Q: What does DFT (r2SCAN) give for Mg2Au4GaSn [R-3m]?
A: The volume is 18.3 Å3/atom.

Q: What does r²SCAN+rVV10 give for NiAsTe4 [P2/m]?
A: The small-sphere absorption in water over the 400–700 nm range is 13 μm²/μm³ and the small-sphere absorption in water over the 700–1350 nm range is 4.8 μm²/μm³.

Q: What does DFT (r2SCAN) give for amorphous SiO2-B2O3-ZnO (23.5 mol% B2O3 and 11.1 mol% ZnO, balance SiO2) (remark: a learned potential made the glass)?
A: The zero-frequency dielectric constant is 4.460.

Q: What does r²SCAN+rVV10 give for W2C (111) on top of Ba2OTe (001)?
A: The shortest interatomic distance across the interface is 2.79 Å and the interfacial dipole energy is 2.08 eV.

Task: estimate the hybrid DFT (HSE06) result for a palladium atom occupying a silicon site (PdSi) in amorphous Si–N (42.9 at.% Si and 57.1 at.% N) (site average) (remark: this method failed its lab check in oxides; a learned potential made the glass).
Answer: E(0/1−) - E_VBM 1.19 eV, E_CBM - E(0/1−) 3.01 eV, E(1−/2−) - E_VBM 1.92 eV, E_CBM - E(1−/2−) 2.29 eV, E(2−/3−) - E_VBM 3.14 eV and E_CBM - E(2−/3−) 1.07 eV

Task: estimate the DFT (r2SCAN) result for Ca2Au3InGe4 [P-4m2].
Answer: reflectance at 450 nm 51 %, reflectance at 550 nm 50 %, reflectance at 633 nm 51 % and reflectance at 650 nm 51 %

Task: estimate the DFT (r2SCAN) result for Ni2IrB [Cmcm].
Answer: compression modulus 274 GPa

Task: estimate the r²SCAN+rVV10 result for La7Ru3(071) surface [Pnma].
Answer: E_vac − EF 2.98 eV

Task: estimate the DFT (LDA) result for MoSnPb [Ima2].
Answer: theoretical band gap 0.00 eV

Task: estimate the r²SCAN+rVV10 result for amorphous Hf58Si42 oxide (remark: a learned potential made the glass).
Answer: average Hf Born effective charge Z* 4.73 e, average O Born effective charge Z* -2.11 e and average Si Born effective charge Z* 3.53 e

Task: estimate the DFT (r2SCAN) result for Hf3Nb3Sn2 [R32].
Answer: theoretical band gap 0.00 eV

Q: What does r²SCAN+rVV10 give for InSn3Cl7 [C2/m]?
A: The energy above the hull (EAH) is 92 meV per atom, the cohesive energy of the solid is 3.12 eV per atom, the crystal density is 3.91 g/cm3 and the formation energy per atom including spin-orbit coupling is -1.093 eV per atom.